First-principles data

Within PBE, tetragonal PH$_5$F$_2$ [P-42$_1$m] (compare: mixture) is found to have a PBE band gap of 6.12 eV.
Within PBE, tetragonal MgCl$_2$O$_8$ [I-4m2] (compare: mixture) is found to have a PBE band gap of 4.74 eV.